{"formula": "4H-SiC", "sg": "P63mc, #186", "case": "vacancy–S defect pair (v(Si)–S(C))", "xc": "r2SCAN", "remark": "S_C–v_Si can rearrange into a lower defect", "E(+/0) - E_VBM [eV]": 0.92, "E(0/-) - E_VBM [eV]": 1.49, "E(-/2-) - E_VBM [eV]": 1.91}
{"formula": "Ba2SrO3", "sg": "Immm, #71", "case": "substitutional La impurity at the Sr site (La(Sr))", "xc": "HSE06", "remark": "further charges may be stable", "E(+/0) - E_VBM [eV]": 3.54, "E_CBM - E(+/0) [eV]": 0.00}